ZnCd2Se2S (Cmc21, #36), conduction-band electrons by r2SCAN+SOC => Seebeck coefficient S at T = 900 K and doping concentration 1e+18 cm⁻³ -384 μV/K, Seebeck coefficient S at T = 900 K and doping concentration 1e+19 cm⁻³ -198 μV/K, Seebeck coefficient S at T = 900 K and doping concentration 1e+20 cm⁻³ -68 μV/K
SnZrMg2O6 (R3, #146), conduction-band electrons by r2SCAN+SOC => Seebeck coefficient S at T = 900 K and doping concentration 1e+18 cm⁻³ -721 μV/K, Seebeck coefficient S at T = 900 K and doping concentration 1e+19 cm⁻³ -523 μV/K, Seebeck coefficient S at T = 900 K and doping concentration 1e+20 cm⁻³ -331 μV/K, Seebeck coefficient S at T = 900 K and doping concentration 1e+21 cm⁻³ -160 μV/K
Au2BaS2 (I41/amd, #141), conduction-band electrons by HSE06+SOC => Seebeck coefficient S at T = 900 K and doping concentration 1e+18 cm⁻³ -618 μV/K, Seebeck coefficient S at T = 900 K and doping concentration 1e+19 cm⁻³ -420 μV/K, Seebeck coefficient S at T = 900 K and doping concentration 1e+20 cm⁻³ -230 μV/K, Seebeck coefficient S at T = 900 K and doping concentration 1e+21 cm⁻³ -84 μV/K
GaMg2SbN4 (Pmn21, #31), conduction-band electrons by r2SCAN+SOC => Seebeck coefficient S at T = 900 K and doping concentration 1e+18 cm⁻³ -434 μV/K, Seebeck coefficient S at T = 900 K and doping concentration 1e+19 cm⁻³ -243 μV/K, Seebeck coefficient S at T = 900 K and doping concentration 1e+20 cm⁻³ -91 μV/K
K3B12H12I (R-3m, #166), conduction-band electrons by r2SCAN+SOC => Seebeck coefficient S at T = 900 K and doping concentration 1e+18 cm⁻³ -532 μV/K, Seebeck coefficient S at T = 900 K and doping concentration 1e+19 cm⁻³ -335 μV/K, Seebeck coefficient S at T = 900 K and doping concentration 1e+20 cm⁻³ -155 μV/K
Mo2CuBiO8 (P1, #1), conduction-band electrons by HSE06+SOC => Seebeck coefficient S at T = 900 K and doping concentration 1e+18 cm⁻³ -789 μV/K, Seebeck coefficient S at T = 900 K and doping concentration 1e+19 cm⁻³ -591 μV/K, Seebeck coefficient S at T = 900 K and doping concentration 1e+20 cm⁻³ -393 μV/K, Seebeck coefficient S at T = 900 K and doping concentration 1e+21 cm⁻³ -196 μV/K
InMg2AgSe4 (I-42m, #121), hole-type charge carriers by HSE06+SOC => Seebeck coefficient S at T = 900 K and doping concentration 1e+18 cm⁻³ 749 μV/K, Seebeck coefficient S at T = 900 K and doping concentration 1e+19 cm⁻³ 551 μV/K, Seebeck coefficient S at T = 900 K and doping concentration 1e+20 cm⁻³ 355 μV/K, Seebeck coefficient S at T = 900 K and doping concentration 1e+21 cm⁻³ 176 μV/K
Mg3N2 (R-3c), holes by HSE06+SOC => Seebeck coefficient S at T = 900 K and doping concentration 1e+18 cm⁻³ 790 μV/K, Seebeck coefficient S at T = 900 K and doping concentration 1e+19 cm⁻³ 592 μV/K, Seebeck coefficient S at T = 900 K and doping concentration 1e+20 cm⁻³ 396 μV/K, Seebeck coefficient S at T = 900 K and doping concentration 1e+21 cm⁻³ 218 μV/K
2H-MoSe2 (P63/mmc), electrons by r2SCAN+SOC (remark: The undoped crystal's own electrons and holes change the coefficient by 10 μV/K or more up to 10¹⁸ per cm³ at 900 K, and the second set's often at heavier doping and lower temperature too. Those values hang on the gap, and on giving electrons and holes the same relaxation time. r2SCAN usually makes a gap too narrow. HSE06 gives these bands a gap of 1.46 eV) => Seebeck coefficient S at T = 900 K and doping concentration 1e+18 cm⁻³ -629 μV/K, Seebeck coefficient S at T = 900 K and doping concentration 1e+19 cm⁻³ -583 μV/K, Seebeck coefficient S at T = 900 K and doping concentration 1e+20 cm⁻³ -388 μV/K, Seebeck coefficient S at T = 900 K and doping concentration 1e+21 cm⁻³ -196 μV/K
zinc hexafluorogermanate (ZnGeF6) (R-3, #148), conduction-band electrons by r2SCAN+SOC => Seebeck coefficient S at T = 900 K and doping concentration 1e+18 cm⁻³ -557 μV/K, Seebeck coefficient S at T = 900 K and doping concentration 1e+19 cm⁻³ -360 μV/K, Seebeck coefficient S at T = 900 K and doping concentration 1e+20 cm⁻³ -174 μV/K
HoNaCs2Cl6 (Fm-3m, #225), hole-type charge carriers by r2SCAN+SOC => Seebeck coefficient S at T = 900 K and doping concentration 1e+18 cm⁻³ 832 μV/K, Seebeck coefficient S at T = 900 K and doping concentration 1e+19 cm⁻³ 633 μV/K, Seebeck coefficient S at T = 900 K and doping concentration 1e+20 cm⁻³ 435 μV/K, Seebeck coefficient S at T = 900 K and doping concentration 1e+21 cm⁻³ 237 μV/K
AuCu3S2 (P1, #1), hole-type charge carriers by r2SCAN+SOC (remark: The undoped crystal's own electrons and holes change the coefficient by 10 μV/K or more up to 10¹⁸ per cm³ at 600 K and up to 10¹⁹ at 900 K, and the second set's often at heavier doping and lower temperature too. Those values, of which some even have their sign reversed, hang on the gap, and on giving electrons and holes the same relaxation time. r2SCAN usually makes a gap too narrow. HSE06 gives these bands a gap of 1.12 eV) => Seebeck coefficient S at T = 900 K and doping concentration 1e+18 cm⁻³ -83 μV/K, Seebeck coefficient S at T = 900 K and doping concentration 1e+19 cm⁻³ 243 μV/K, Seebeck coefficient S at T = 900 K and doping concentration 1e+20 cm⁻³ 235 μV/K, Seebeck coefficient S at T = 900 K and doping concentration 1e+21 cm⁻³ 124 μV/K
Pd2BaS4 (P21/m, #11), hole-type charge carriers by r2SCAN+SOC (remark: The undoped crystal's own electrons and holes change the coefficient by 10 μV/K or more up to 10¹⁸ per cm³ at 900 K, and the second set's often at heavier doping and lower temperature too. Those values hang on the gap, and on giving electrons and holes the same relaxation time. r2SCAN usually makes a gap too narrow. HSE06 gives these bands a gap of 1.78 eV) => Seebeck coefficient S at T = 900 K and doping concentration 1e+18 cm⁻³ 289 μV/K, Seebeck coefficient S at T = 900 K and doping concentration 1e+19 cm⁻³ 573 μV/K, Seebeck coefficient S at T = 900 K and doping concentration 1e+20 cm⁻³ 384 μV/K, Seebeck coefficient S at T = 900 K and doping concentration 1e+21 cm⁻³ 190 μV/K
Na2KBN2 (I4/mmm, #139), hole-type charge carriers by r2SCAN+SOC => Seebeck coefficient S at T = 900 K and doping concentration 1e+18 cm⁻³ 858 μV/K, Seebeck coefficient S at T = 900 K and doping concentration 1e+19 cm⁻³ 659 μV/K, Seebeck coefficient S at T = 900 K and doping concentration 1e+20 cm⁻³ 461 μV/K, Seebeck coefficient S at T = 900 K and doping concentration 1e+21 cm⁻³ 262 μV/K
CdBeS2 (Pmc21), electrons by r2SCAN+SOC => Seebeck coefficient S at T = 900 K and doping concentration 1e+18 cm⁻³ -471 μV/K, Seebeck coefficient S at T = 900 K and doping concentration 1e+19 cm⁻³ -277 μV/K, Seebeck coefficient S at T = 900 K and doping concentration 1e+20 cm⁻³ -114 μV/K
KSbO2 (C2/c, #15), conduction-band electrons by HSE06+SOC => Seebeck coefficient S at T = 900 K and doping concentration 1e+18 cm⁻³ -578 μV/K, Seebeck coefficient S at T = 900 K and doping concentration 1e+19 cm⁻³ -381 μV/K, Seebeck coefficient S at T = 900 K and doping concentration 1e+20 cm⁻³ -192 μV/K